When Ag2Au2SnPbO4 [C2] is calculated with r2SCAN meta-GGA, the d_min(O–first shell) is 2.041 angstrom and the distance from oxygen to the furthest atom in its first coordination sphere is 2.327 angstrom.
When monoclinic NbAlO4 (+3% uniaxial strain along [010], other dimensions held) is calculated with r2SCAN meta-GGA (remark: doubtful: two programs disagree under PBEsol), the d_min(O–first shell) is 1.796 angstrom.